Computed values

According to HSE06, a Se_{Br} center in BiSrO2Br (Cmcm, orthorhombic) has an E(1+/0) - E_VBM of 0.58 eV, an E_CBM - E(1+/0) of 3.68 eV, an E(0/1-) - E_VBM of 1.17 eV and an E_CBM - E(0/1-) of 3.08 eV.
At the r2SCAN level, Ba6Sr2Ca (P21/m) shows a volume scaling exponent of the magnetic moment of -0.11 and a bulk modulus of elasticity of 9.9 GPa.